BeZn₃Se₄ (P4̄3m) was studied in DFT-HSE06, where its unit cell volume (8 atoms) equals 172.1 Å³ and its volume per atom equals 21.51 Å³.